Calculated properties

Calculations on YAl [Cmcm, #63] with DFT-PBEsol yield a conventional cell volume (8 atoms) of 190.7 Å³.

Calculations on Mg2Cu3Si [P6_3/mmc, #194] with DFT-r2SCAN yield a cell volume (Z = 2) of 167.7 Å³.

Calculations on TaW4 [R-3m, #166] with DFT-PBEsol yield a volume of the conventional unit cell (hexagonal axes) of 239.9 Å³ and a number of formula units Z of 3.

Calculations on Eu2Ag6AlGa3 [P-6m2, #187] with DFT-r2SCAN yield a conventional cell volume of 243.1 Å³ and a number of formula units Z of 1.

With MACE-MPA-0 (machine-learned potential), we obtain for MgCd3S4 [P-4m2, #115] a cell volume V of 203.9 Å³ and a number of formula units Z of 1.

With r2SCAN+rVV10, we obtain for orthorhombic DyAlO3 a cell volume V (20 atoms) of 201.4 Å³.

Calculations on Mg2Ni [Fm-3m, #225] with MACE-MPA-0 (machine-learned potential) yield a unit cell volume of 235.0 Å³ and a number of formula units Z of 4.

With DFT-r2SCAN, we obtain for FeCdSn5 [Ama2] a unit cell volume (Z = 4) of 671.5 Å³ and a volume per atom of 23.98 Å³.

Calculations on Rb2K2HgP2 [R-3m, #166] with DFT-PBEsol yield a cell volume (hexagonal axes) of 776.5 Å³ and a number of atoms in the cell of 21.

With HSE12s, we obtain for Mn2Ni3Ge [P6_3/mmc, #194] (remark: doubtful) a cell volume V of 177.6 Å³ and a number of formula units Z of 2.

Calculations on NaCaSc3Te6 [C2] with r2SCAN+rVV10 yield a conventional cell volume of 664.6 Å³ and a number of atoms in the cell of 22.

With DFT-r2SCAN, we obtain for Na3Mg3As2P [P4/nmm] a unit cell volume of 401.9 Å³ and a number of formula units Z of 2.

With DFT-HSE06, we obtain for Rh2Al2Sn [P-3m1, #164] a cell volume V (5 atoms) of 82.97 Å³ and a volume per atom of 16.59 Å³.

Calculations on LaYUO6 [P-31c] with DFT-r2SCAN yield a volume of the unit cell of 287.3 Å³ and a number of atoms in the cell of 18.

With MACE-MPA-0 (machine-learned potential), we obtain for RbV2O5 [Pmmn, #59] a volume of the unit cell of 271.4 Å³ and a number of atoms in the cell of 16.

Calculations on Bi3FeO6 [P31c] with PBE+U yield a unit cell volume of 318.2 Å³ and a number of formula units Z of 2.

With DFT-r2SCAN, we obtain for Cu4CdIn [F-43m, #216] a cell volume of 347.8 Å³, a number of atoms in the cell of 24 and a volume per atom of 14.49 Å³.

With DFT-r2SCAN, we obtain for KBa3Sn2TaO10 [P4/mmm, #123] a unit cell volume (Z = 2) of 503.5 Å³.

With GFN1-xTB (tight binding), we obtain for SiSn [P3m1, #156] a cell volume V of 163.5 Å³, a number of formula units Z of 3 and a volume per atom of 27.25 Å³.

With DFT-PBEsol, we obtain for Na2Au2Ba2Te3Se [P1] a unit cell volume of 330.8 Å³ and a number of atoms in the cell of 10.

With DFT (LDA), we obtain for MnFeAu4Ga2 [P4/mmm] a volume of the unit cell of 120.1 Å³ and a number of formula units Z of 1.

With revTPSS, we obtain for tetragonal AgInSe2 a unit cell volume of 448.5 Å³ and a number of atoms in the cell of 16.

Calculations on MgZnTe2 [Cmmm, #65] with SevenNet-l3i5 (machine-learned potential) yield a volume of the unit cell of 539.6 Å³, a number of formula units Z of 4 and a volume per atom of 33.73 Å³.

Calculations on Ti2C [P-3m1, #164] with r2SCAN+SOC yield a volume of the unit cell (3 atoms) of 39.84 Å³.